First-principles data

At the r²SCAN+U+rVV10 level, C5H12MnN2O9 [#2] shows a Pugh ratio (K/G) of 2.55, a longitudinal speed of sound of 4.49 km/s, a transverse acoustic velocity of 2.28 km/s, a Debye velocity of 2.55 km/s, a T_Debye of 363 K and a minimum lattice thermal conductivity of 1.1 W/m·K.
According to r²SCAN+rVV10, Ba2RhIrSi2 [#115] (remark: metallic, and in good metals electrons carry most of the heat) has a Pugh ratio (K/G) of 1.55, a longitudinal speed of sound of 3.30 km/s, a transverse acoustic velocity of 1.94 km/s, a Debye velocity of 2.15 km/s, a T_Debye of 212 K and a minimum lattice thermal conductivity of 0.44 W/m·K.